We ran PBEsol+DMFT on LaYTi₂O₆ (space group P4/mmm) and found that its largest long-lived d-shell local moment in the paramagnetic state is 0.178 μB, its largest instantaneous d-shell magnetic moment is 1.310 μB and its mass enhancement m*/m is 1.284.
We ran r²SCAN+rVV10 on Ba3CaY3Te8 (space group R-3m) and found that its absolute value of the nuclear quadrupole coupling constant of calcium is 0.188 MHz, its highest-frequency Ca NQR line is 0.040 MHz, its principal component of the electric field gradient at the yttrium site is 2.49 ×10²¹ V/m² and its Y quadrupolar asymmetry parameter ηQ is 0.28.
In the lab, SrLaAlO4 (I4/mmm) shows a thermal conductivity of 6.1 W/(m K) (single crystal, Yb-doped laser crystal). We ran r2SCAN on lanthanum strontium aluminate (SrLaAlO₄) (space group I4mm) (at 300 kelvin) and found that its κph ∥ a is 10 W/(m·K), its κph ∥ b is 10 W/(m·K) and its lattice thermal conductivity along the c axis is 8.2 W/(m·K).
We ran SevenNet-0 (machine-learned potential) on NbMnAs (space group P6̄2m) (remark: not the ground state) and found that its formation energy is -0.42 eV atom⁻¹.
When chalcopyrite MgSiP2 (space group I-42d) is calculated with vdW-DF2, the formation energy is -0.54 eV atom⁻¹.
When valence-band holes in La₂ZnO₄ (space group Pnma) is calculated with r²SCAN+SOC, the S (900 K, doping 1e+18 cm⁻³) is 820 uV/K, the S (900 K, doping 1e+19 cm⁻³) is 622 uV/K, the S (900 K, doping 1e+20 cm⁻³) is 423 uV/K and the S (900 K, doping 1e+21 cm⁻³) is 226 uV/K.
When RuGa2 (space group Fddd) is calculated with LDA, the average volume per atom is 13.6 Å³/atom.
We ran r2SCAN on Sc₅RuIr₄ (space group P4/mmm) and found that its Sc 3d contribution to N(EF) in states per eV per Sc atom is 0.14, its Ru 4d contribution to N(EF) in states per eV per Ru atom is 0.19 and its Ir 5d contribution to N(EF) in states per eV per Ir atom is 0.11.
We ran r²SCAN+rVV10 on C10H5Ag2N3O4 (space group Cc) and found that its Bader partial charge averaged over Ag sites is 0.62 e, its Bader partial charge averaged over C sites is 0.65 e, its Bader partial charge averaged over O sites is -1.24 e, its Bader partial charge averaged over N sites is -1.27 e and its Bader partial charge averaged over H sites is 0.21 e.
When scandium orthovanadate (ScVO₄) (space group P2/c) is calculated with r2SCAN, the phonon contribution to the Helmholtz free energy (T = 50 K) is 74 meV atom⁻¹, the phonon contribution to the Helmholtz free energy (T = 100 K) is 73 meV atom⁻¹, the phonon contribution to the Helmholtz free energy (T = 200 K) is 67 meV atom⁻¹, the phonon contribution to the Helmholtz free energy (T = 298 K) is 53 meV atom⁻¹, the phonon contribution to the Helmholtz free energy (T = 600 K) is -23 meV atom⁻¹ and the phonon contribution to the Helmholtz free energy (T = 1000 K) is -179 meV atom⁻¹.
We ran HSE06+SOC on valence-band holes in Ca₄ZnO₅ (space group I4) and found that its S (300 K, doping 1e+18 cm⁻³) is 797 uV/K, its S (300 K, doping 1e+19 cm⁻³) is 598 uV/K, its S (300 K, doping 1e+20 cm⁻³) is 400 uV/K and its S (300 K, doping 1e+21 cm⁻³) is 200 uV/K.
When KScTe₂ (space group P6₃/mmc) is calculated with r2SCAN, the direction-averaged hole mass mh (harmonic mean) is 0.352 m_e.
We ran r2SCAN on TiCrB₄ (space group Immm) and found that its B–B nearest-neighbor distance is 1.73 Å, its shortest Cr–B distance is 2.33 Å and its shortest Ti–B distance is 2.33 Å.
We ran r²SCAN+rVV10 and r²SCAN on Au₂SnS₃ (space group Cmc2₁) and found that its wavenumber of the most intense infrared band is 349 cm⁻¹, its IR intensity of the most intense mode is 303 km/mol, its ΣI_IR is 870 km/mol and its highest polar LO phonon frequency is 389 cm⁻¹.
When AlSiP (space group P3m1) is calculated with HSE06, the formation energy is -0.44 eV atom⁻¹.
When Pr on the Lu site in Lu₃B₅O₁₂ (space group Pmna) (4e site at (0.13, 0, 0), most favorable growth conditions for the defect) is calculated with r²SCAN with HSE06 band edges (remark: further charges may be stable), the formation energy for EF in the middle of the band gap is 0.81 eV.
When BaCaNb4O12 (space group P4/mmm) is calculated with HSE06, the theoretical band gap is 2.79 eV.
When Pnma NiGe(101) on P63mc CdSe(11-20) is calculated with r²SCAN+rVV10 (remark: this method failed a lab check: work of separation), the W_sep is 1.37 J/m².
We ran r²SCAN+rVV10 with HSE06 band edges on a Te-on-Cd antisite in Cd₃TeS₂ (space group Fdd2) (site 16b, x/a = 0.02, y/b = 0.08, z/c = 0.51) and found that its number of unpaired electrons in the +2 charge state is 0.00, its number of unpaired electrons in the +1 charge state is 1, its number of unpaired electrons in the 0 charge state is 0.00 and its number of unpaired electrons in the -1 charge state is 1.
When GeZr₃C₃Sn (space group Pmm2) is calculated with LDA (remark: doubtful: it includes the strain energy of another functional's geometry), the formation energy is 0.03 eV atom⁻¹.
We ran r2SCAN on Ca₂Pt₃CuSb₄ (space group P4̄m2) and found that its wavelength of the reflectance dip is 540 nm and its reflectivity at the dip is 34 %.
When Zr₂AlAs (space group Amm2) is calculated with r2SCAN (remark: metallic, and in good metals electrons carry most of the heat), the K/μ is 1.71, the vl is 6.02 km s⁻¹, the transverse acoustic velocity is 3.45 km s⁻¹, the average elastic wave velocity vm is 3.83 km s⁻¹, the Debye temperature is 429 K and the minimum lattice thermal conductivity κ_min is 1.0 W/(m·K).
When Ca₅Mn₃Cl₁₆ (space group Cm) is calculated with r²SCAN+U+rVV10, the E above hull is 30 meV atom⁻¹ and the ρ is 2.45 g/cm^3.
When CuIn₅ (space group P4/mmm) is calculated with PBEsol, the ρ is 7.832 g/cm^3, the avg. NN distance rNN is 2.987 Å, the unit-cell edge length a is 3.170 Å, the length of lattice vector c is 13.45 Å and the average distance from the Cu site to its 12 nearest neighbors is 2.925 Å.